First-principles data

Formula & Space group & Method & Result \\
\hline
AlPSe$_{3}$S & P1 & r²SCAN+rVV10 & molar heat capacity at constant volume at 50 K 43.2 J/(mol K); molar heat capacity at constant volume at 100 K 78.6 J/(mol K); molar heat capacity at constant volume at 200 K 116.4 J/(mol K); molar heat capacity at constant volume at 298 K 131.4 J/(mol K); molar heat capacity at constant volume at 600 K 144.6 J/(mol K); molar heat capacity at constant volume at 1000 K 147.6 J/(mol K) \\
K2NiF4 & I4/mmm & r²SCAN+U & molar heat capacity at constant volume at 50 K 35.7 J/(mol K); molar heat capacity at constant volume at 100 K 91.0 J/(mol K); molar heat capacity at constant volume at 200 K 140.0 J/(mol K); molar heat capacity at constant volume at 298 K 156.8 J/(mol K); molar heat capacity at constant volume at 600 K 169.4 J/(mol K); molar heat capacity at constant volume at 1000 K 172.9 J/(mol K) \\
Ba4PtO6 & R-3c & r2SCAN & molar heat capacity at constant volume at 50 K 67 J/(mol K); molar heat capacity at constant volume at 100 K 131 J/(mol K); molar heat capacity at constant volume at 200 K 206 J/(mol K); molar heat capacity at constant volume at 298 K 238 J/(mol K); molar heat capacity at constant volume at 600 K 264 J/(mol K); molar heat capacity at constant volume at 1000 K 271 J/(mol K) \\
thallium(I) orthoborate (Tl$_{3}$BO$_{3}$) & P6$_{3}$/m & r2SCAN & molar heat capacity at constant volume at 50 K 67.9 J/(mol K); molar heat capacity at constant volume at 100 K 99.4 J/(mol K); molar heat capacity at constant volume at 200 K 123.2 J/(mol K); molar heat capacity at constant volume at 298 K 137.2 J/(mol K); molar heat capacity at constant volume at 600 K 158.9 J/(mol K); molar heat capacity at constant volume at 1000 K 168.0 J/(mol K) \\
Na₂Cu(OH)₄ (sodium tetrahydroxocuprate(II)) & Pna2₁, orthorhombic & r2SCAN & molar heat capacity at constant volume at 50 K 29 J/(mol K); molar heat capacity at constant volume at 100 K 79 J/(mol K); molar heat capacity at constant volume at 200 K 143 J/(mol K); molar heat capacity at constant volume at 298 K 177 J/(mol K); molar heat capacity at constant volume at 600 K 219 J/(mol K); molar heat capacity at constant volume at 1000 K 236 J/(mol K) \\
YNi$_{3}$Ga$_{2}$ & P6/mmm & r2SCAN & molar heat capacity at constant volume at 50 K 39.6 J/(mol K); molar heat capacity at constant volume at 100 K 93.6 J/(mol K); molar heat capacity at constant volume at 200 K 130.8 J/(mol K); molar heat capacity at constant volume at 298 K 140.4 J/(mol K); molar heat capacity at constant volume at 600 K 147.6 J/(mol K); molar heat capacity at constant volume at 1000 K 148.8 J/(mol K) \\
Y$_{2}$RhSbO$_{7}$ & Imma & r2SCAN & molar heat capacity at constant volume at 50 K 24 J/(mol K); molar heat capacity at constant volume at 100 K 78 J/(mol K); molar heat capacity at constant volume at 200 K 162 J/(mol K); molar heat capacity at constant volume at 298 K 208 J/(mol K); molar heat capacity at constant volume at 600 K 254 J/(mol K); molar heat capacity at constant volume at 1000 K 266 J/(mol K) \\
YSc3(BO3)4 & P-1 & r2SCAN & molar heat capacity at constant volume at 50 K 30 J/(mol K); molar heat capacity at constant volume at 100 K 112 J/(mol K); molar heat capacity at constant volume at 200 K 240 J/(mol K); molar heat capacity at constant volume at 298 K 316 J/(mol K); molar heat capacity at constant volume at 600 K 424 J/(mol K); molar heat capacity at constant volume at 1000 K 468 J/(mol K) \\
ScNiSn & Pnma & r2SCAN & molar heat capacity at constant volume at 50 K 21.9 J/(mol K); molar heat capacity at constant volume at 100 K 48.6 J/(mol K); molar heat capacity at constant volume at 200 K 66.3 J/(mol K); molar heat capacity at constant volume at 298 K 70.8 J/(mol K); molar heat capacity at constant volume at 600 K 73.8 J/(mol K); molar heat capacity at constant volume at 1000 K 74.4 J/(mol K) \\
BaAgBiS3 & P21/m & r²SCAN+rVV10 & molar heat capacity at constant volume at 50 K 61.8 J/(mol K); molar heat capacity at constant volume at 100 K 106.8 J/(mol K); molar heat capacity at constant volume at 200 K 135.6 J/(mol K); molar heat capacity at constant volume at 298 K 142.8 J/(mol K); molar heat capacity at constant volume at 600 K 148.2 J/(mol K); molar heat capacity at constant volume at 1000 K 148.8 J/(mol K) \\
In$_{2}$O(PO$_{4}$) & P$\bar{1}$ & r2SCAN & molar heat capacity at constant volume at 50 K 25.6 J/(mol K); molar heat capacity at constant volume at 100 K 63.2 J/(mol K); molar heat capacity at constant volume at 200 K 112.0 J/(mol K); molar heat capacity at constant volume at 298 K 140.8 J/(mol K); molar heat capacity at constant volume at 600 K 177.6 J/(mol K); molar heat capacity at constant volume at 1000 K 190.4 J/(mol K) \\
hafnium nickel stannide half-Heusler (HfNiSn) & - & r2SCAN & molar heat capacity at constant volume at 50 K 20.1 J/(mol K); molar heat capacity at constant volume at 100 K 48.0 J/(mol K); molar heat capacity at constant volume at 200 K 66.0 J/(mol K); molar heat capacity at constant volume at 298 K 70.8 J/(mol K); molar heat capacity at constant volume at 600 K 73.8 J/(mol K); molar heat capacity at constant volume at 1000 K 74.4 J/(mol K) \\
ordered Cd$_{0.2}$Zn$_{0.8}$Te$_{0.8}$Se$_{0.2}$ & Imm2 & r²SCAN+rVV10 & molar heat capacity at constant volume at 50 K 21.0 J/(mol K); molar heat capacity at constant volume at 100 K 37.0 J/(mol K); molar heat capacity at constant volume at 200 K 46.0 J/(mol K); molar heat capacity at constant volume at 298 K 48.0 J/(mol K); molar heat capacity at constant volume at 600 K 49.4 J/(mol K); molar heat capacity at constant volume at 1000 K 49.8 J/(mol K) \\
CmTeCl & P4/nmm & r²SCAN+rVV10 & isochoric heat capacity (50 K) 1.37 k_B per atom; isochoric heat capacity (100 K) 2.29 k_B per atom; isochoric heat capacity (200 K) 2.78 k_B per atom; isochoric heat capacity (298 K) 2.90 k_B per atom; isochoric heat capacity (600 K) 2.97 k_B per atom; isochoric heat capacity (1000 K) 2.99 k_B per atom \\
MgZrNi$_{2}$Sb$_{2}$ & I$\bar{4}$2d & r2SCAN & molar heat capacity at constant volume at 50 K 31.8 J/(mol K); molar heat capacity at constant volume at 100 K 88.2 J/(mol K); molar heat capacity at constant volume at 200 K 129.0 J/(mol K); molar heat capacity at constant volume at 298 K 139.8 J/(mol K); molar heat capacity at constant volume at 600 K 147.0 J/(mol K); molar heat capacity at constant volume at 1000 K 148.8 J/(mol K) \\
calcium tetrahydroborate (Ca(BH$_{4}$)$_{2}$) & P4$_{2}$/m & r2SCAN & molar heat capacity at constant volume at 50 K 19 J/(mol K); molar heat capacity at constant volume at 100 K 51 J/(mol K); molar heat capacity at constant volume at 200 K 90 J/(mol K); molar heat capacity at constant volume at 298 K 114 J/(mol K); molar heat capacity at constant volume at 600 K 169 J/(mol K); molar heat capacity at constant volume at 1000 K 214 J/(mol K) \\